{"compound": "NaZnGe", "space_group": "Imm2", "method": "DFT-r2SCAN", "resistivity at 300 K of a square wire 8 nm wide in r2SCAN [μΩ cm]": 119.4}
{"compound": "Au2NaK2", "space_group": "P42/mnm", "method": "DFT-r2SCAN", "resistivity at 300 K of a square wire 8 nm wide in r2SCAN [μΩ cm]": 52.0}
{"compound": "Al3ZnPd4", "space_group": "R3", "method": "DFT-r2SCAN", "resistivity at 300 K of a square wire 8 nm wide in r2SCAN [μΩ cm]": 26.0}
{"compound": "ZrYN2", "space_group": "R-3m", "method": "DFT-r2SCAN", "resistivity at 300 K of a square wire 8 nm wide in r2SCAN [μΩ cm]": 28.5}
{"compound": "Al2Mo3Nb3", "space_group": "R32", "method": "DFT-r2SCAN", "resistivity at 300 K of a square wire 8 nm wide in r2SCAN [μΩ cm]": 134.9}